PET-OMat-S (machine-learned potential) gives intermetallic Co2PtAl3 [P2/m] a cell volume (Z = 1) of 76.50 Å³ and a volume per atom of 12.75 Å³.

PET-MAD-S 1.6 (machine-learned potential) predicts that NaInHfF6 [P312] has a cell volume (Z = 1) of 165.2 Å³.

DFT (PBEsol) predicts that monoclinic Li2ZrO3 [C2/c] has a cell volume (Z = 4) of 240.0 Å³.

r2SCAN meta-GGA predicts that intermetallic Pd6HfSn [Fm-3m] has a cell volume of 508.4 Å³ and a number of atoms in the cell of 32.

r2SCAN+rVV10 predicts that HfGeSe [I4/mmm] has a cell volume of 224.2 Å³ and a number of formula units Z of 4.

MACE-MPA-0 (machine-learned potential) gives barium lutetium oxide (Ba3Lu4O9) [R3] a cell volume (hexagonal axes) of 787.7 Å³ and a number of atoms in the cell of 48.

r2SCANh predicts that Cd3 Hg1 S2 Se2 [R3m] has a cell volume (hexagonal axes) of 650.0 Å³ and a number of atoms in the cell of 24.

DFT-LDA gives iridium silicide (IrSi) [P2_13] a cell volume (8 atoms) of 104.4 Å³.

r2SCAN meta-GGA predicts that strontium lead copper sulfide (Sr4Pb3Cu2S8) [C2/m] has a cell volume (Z = 2) of 851.4 Å³ and a volume per atom of 25.04 Å³.

EAM (force field) predicts that Co3Pd2Ni3 [Pm] has a cell volume of 97.27 Å³, a number of formula units Z of 1 and a volume per atom of 12.16 Å³.

r2SCAN meta-GGA gives strontium lanthanum vanadium oxide (Sr2LaV2O7) [Cmcm] a cell volume of 606.2 Å³ and a number of formula units Z of 4.

r2SCAN meta-GGA gives molybdenum tantalum niobium carbide (MoTa4NbC6) [P3m1] a cell volume (12 atoms) of 132.0 Å³ and a volume per atom of 11.00 Å³.

PET-OMat-S (machine-learned potential) gives Al1 As2 Ga2 N1 [P3m1] a cell volume of 233.6 Å³ and a number of atoms in the cell of 12.

SevenNet-0 (machine-learned potential) predicts that intermetallic RuNi3Al4 [P4/mmm] has a cell volume of 99.71 Å³ and a number of atoms in the cell of 8.

vdW-DF3-opt2 gives La1 Mn2 P4 Ru2 Y1 [C222] a cell volume (Z = 2) of 312.9 Å³.

DFT (PBE) gives potassium silver vanadium sulfide (K2AgVS4) [Fddd] a cell volume of 1749 Å³ and a number of atoms in the cell of 64.

r2SCAN meta-GGA gives erbium copper antimonide (ErCuSb2) [P4/nmm] a cell volume (8 atoms) of 178.7 Å³.

DFT (PBEsol) gives Fe2Mn [P-3m1] a cell volume (3 atoms) of 32.09 Å³.

PET-MAD-S 1.6 (machine-learned potential) gives intermetallic TaW2Al6 [C222] a cell volume (18 atoms) of 279.9 Å³.

r2SCAN meta-GGA predicts that C3 Cu1 N3 Zn1 [Ima2] has a cell volume of 753.0 Å³ and a number of atoms in the cell of 32.

HSE06+D3(BJ) gives 1T-PtSe2 [P-3m1] (remark: doubtful: it relaxed to a cell whose proportions differ from the given one's by over 8%) a cell volume (3 atoms) of 57.23 Å³.

PET-MAD-S 1.6 (machine-learned potential) gives Ag1 Au2 Bi2 Fr1 K2 [C2/m] a cell volume of 552.3 Å³ and a number of atoms in the cell of 16.

r2SCANh+SOC gives MgHgZn2SeS3 [Cm] a cell volume of 360.6 Å³ and a number of atoms in the cell of 16.

DFT-LDA gives Sr2HgPBi [P21/m] a cell volume (Z = 2) of 300.0 Å³.

HSE03 gives Zr3Ti6CN2 [C2/m] a cell volume (24 atoms) of 365.7 Å³ and a volume per atom of 15.24 Å³.

r2SCAN meta-GGA predicts that intermetallic Ti2InSn [I4/mmm] has a cell volume of 154.4 Å³ and a number of formula units Z of 2.

SOGGA gives intermetallic CdAl2 [Fm-3m] a cell volume of 246.5 Å³, a number of formula units Z of 4 and a volume per atom of 20.54 Å³.

r2SCAN+rVV10 predicts that indium molybdenum sulfide (InMo3S3) [P6_3/m] has a cell volume (Z = 2) of 280.0 Å³.

r2SCAN meta-GGA gives B3 H1 Ni1 W3 [Cmcm] a cell volume (32 atoms) of 299.2 Å³.

r2SCAN+rVV10 gives niobium phosphide (NbP2) [C2/m] a cell volume of 191.9 Å³ and a number of formula units Z of 4.

DFT (PBEsol) predicts that magnesium mercury zinc oxide (Mg2HgZn3O6) [C2] has a cell volume (24 atoms) of 303.4 Å³.

r2SCAN meta-GGA gives intermetallic AgCu [P4/nmm] a cell volume of 115.0 Å³ and a number of formula units Z of 4.